DFT results

| Compound | Symmetry | Case | Theory | Remark | Result |
|---|---|---|---|---|---|
| cubic CuCo | Pm-3m | - | HSEsol | - | computed energy gap 0.00 eV |
| NiPt6Zn | P4/mmm | - | r²SCAN | - | total DOS at the Fermi energy calculated with SOC 1.09 per eV per atom; E_coh (SOC) 4.82 eV per atom |
| hexagonal Ru2SrO6 | P63/mcm | at a temperature of 300 K | r²SCAN | - | a-axis κph within one 100 nm crystallite 6.3 W/(m·K); b-axis lattice thermal conductivity of a single 100 nm grain 6.3 W/(m·K); phonon thermal conductivity in the c direction inside one 100 nm grain 3.1 W/(m·K) |
| CrPd5Au2 | I4/mmm | - | r²SCAN | - | (ρλ)_max (worst transport axis) 10.7 ×10⁻¹⁶ Ω m²; spin polarization P of the electric current 8 % |
| rhombohedral Sn3Rh2S3 | R-3 | - | strained cells' levels (r²SCAN, without spin-orbit coupling) | - | hole deformation potential Ξh 2.9 eV |
| BeSe(110) [F-43m] with an AuSn(10-11) [P63/mmc] overlayer | - | - | r²SCAN+rVV10 | - | shortest nearest-neighbour distance across the interface 2.34 Å; interface dipole Δ 0.0634 eV |
| orthorhombic Cd2HgS3 | Cmc21 | missing Hg atom (v_Hg) | r²SCAN+rVV10 with HSE06 band edges | further charges may be stable | trap level Et − Ev (2+/0) 0.55 eV; trap depth Ec − Et (2+/0) 1.07 eV; trap level Et − Ev (-/2-) 0.78 eV; trap depth Ec − Et (-/2-) 0.84 eV |
| AgGaS2(110) [I-42d] with a TaRu(110) [P4/mmm] overlayer | - | - | r²SCAN+rVV10 | this method failed a lab check: work of separation | work of separation (WoS) 2.40 J m⁻² |
| cassiterite (tin dioxide) | - | Pb-on-Sn substitution (Pb_Sn), Δμ at the growth limit of lowest defect ΔHf | r²SCAN with HSE06 band edges | - | E_form at the VBM (q = 0) 1.01 eV |
| CuC2N3 | Pnma | -1% biaxial strain in the (001) plane | GGA-PBEsol | doubtful | electron band mass 0.70 m0 |
| FeAgGa | P4/nmm | - | r²SCAN | - | real dielectric function ε1(633 nm) -1.8; Im(ε) at 633 nm 17 |
| orthorhombic InMg2AgS4 | Pmn21 | - | r²SCAN | - | r2SCAN electronic dielectric constant 4.75 |
| glassy TaHfOx (Ta:Hf = 84:16) | - | - | r²SCAN+rVV10 | a learned potential made the glass | mean Born charge of Hf 5.30 e; mean Born charge of O -2.52 e; mean Born charge of Ta 6.23 e |
| rhombohedral RuFrF6(11-20) | R-3m | 4.1-Å-thick slab | HISS | - | surface electron affinity 5.40 eV |
| orthorhombic lanthanum diselenide | Pma2 | - | r²SCAN+rVV10 | - | average volume per atom 25.9 Å^3/atom |
| orthorhombic CuGdBaSe2S | Cmcm | - | r²SCAN+rVV10 | - | net magnetic moment μ 0.00 Bohr magnetons per atom |
| glassy Ge–As–Te–Se (15 at.% Ge, 21 at.% As, 49 at.% Te and 15 at.% Se) | - | - | r²SCAN+rVV10 | a learned potential made the glass | mass density (ρ) 5.14 g/cm³ |
| CuSe2 | Pa-3 | - | PBEsol with the coupling to phonons | - | Sommerfeld constant γ 7.33 mJ/(mol K²) |
| Na2SiO3 | Cmc21 | - | r²SCAN | - | second-order elastic constant C44 57.7 GPa; second-order elastic constant C55 39.7 GPa; second-order elastic constant C66 20.3 GPa |
| Mg5FeO6 | C2/m | - | r²SCAN+U | - | calculated density 4.00 g/cm³ |
| GdTi0.875Sc0.125O3 | Pnma | random alloy | HSE | - | computed energy gap 2.15 eV |
| tetragonal PaInTl2F8 | I-4m2 | - | r²SCAN | - | mn* parallel to the (001) plane 38 m0; electron m* (∥ c) 49 m0 |
| rhombohedral LaAsO3 | R-3m | - | r²SCAN+rVV10 | - | electron band mass 0.94 m0 |
| monoclinic PaTm2Tl2Se6 | C2/m | - | HSE | 4f levels left out | computed smallest valence-to-conduction band separation at the same k-point 2.18 eV |